First-principles data

Crystal; Space group; Theory; Result
NbWMoO₉; P3m1; hybrid DFT (HSE06); "unit cell volume (12 atoms) 172.4 Å³; volume per atom 14.36 Å³"
W₂MoGeSi₅; Cm; DFT-PBE; unit cell volume (18 atoms) 250.8 Å³
ThFe₄Al₈; I4/mmm; DFT-PBEsol; "unit cell volume 378.5 Å³; number of formula units Z 2"
Al₂Te₅; C2/m; HSE06+D3; "unit cell volume 461.1 Å³; number of atoms in the cell 14"
Ni₅V₂Ge₅; Cmcm; DFT-PBE; "unit cell volume 647.5 Å³; number of atoms in the cell 48; volume per atom 13.49 Å³"
Fr₂ErAgBr₆; Fm3̄m; r²SCAN+rVV10; "unit cell volume 1384 Å³; number of atoms in the cell 40"
Sc₂HfTiRu₂Co₂; P4mm; DFT-PBEsol; unit cell volume (8 atoms) 119.5 Å³
Rb2AsPSe6; Imm2; optB88-vdW; unit cell volume (20 atoms) 635.3 Å³
CaNH; Pnma; DFT (r2SCAN); "unit cell volume 147.4 Å³; number of atoms in the cell 12; volume per atom 12.28 Å³"
Sr₃Ca₄Ag₄; Immm; DFT (r2SCAN); "unit cell volume 727.8 Å³; number of formula units Z 2; volume per atom 33.08 Å³"
Eu₃InO; Pm3̄m; LDA+U; "unit cell volume 123.2 Å³; number of atoms in the cell 5"
Sr2RhMnN; P4/mmm; DFT (r2SCAN); unit cell volume (5 atoms) 112.3 Å³